[TM] BiLaSSr (R3m, #160): unit cell volume (hexagonal axes, Z = 3) = 380.0 Å³
[r2SCAN] Sr3Ni7N4 (Immm): unit cell volume = 441.0 Å³, number of atoms in the cell = 28, volume per atom = 15.75 Å³
[r2SCAN] MgN4Zr3 (Pm-3m, #221): unit cell volume = 93.44 Å³, number of atoms in the cell = 8
[sX-LDA] Rh3Sc (Pm-3m, #221): unit cell volume (4 atoms) = 57.20 Å³
[WC] cubic perovskite CaO3Zr: unit cell volume (5 atoms) = 69.05 Å³
[HSE06] CoPbRhTi (F-43m, #216) (remark: not the ground state): unit cell volume (Z = 4) = 251.8 Å³
[r2SCAN] HfTeO5 (C2/c): unit cell volume = 349.4 Å³, number of formula units Z = 4, volume per atom = 12.48 Å³
[r2SCAN+rVV10] C8H7N3O3S (P-1, #2): unit cell volume = 432.5 Å³, number of formula units Z = 2, volume per atom = 9.830 Å³
[WC] L12 AuPd3: unit cell volume (Z = 1) = 61.17 Å³, volume per atom = 15.29 Å³
[rVV10] MoSnPt3Se10 (P3m1): unit cell volume = 344.1 Å³, number of atoms in the cell = 15
[r2SCAN+D3(BJ)] AsGa2P (P3m1, #156): unit cell volume = 85.61 Å³, number of formula units Z = 1, volume per atom = 21.40 Å³
[PET-OMat-S (machine-learned potential)] willemite-II N4Si3: unit cell volume (28 atoms) = 273.4 Å³, volume per atom = 9.763 Å³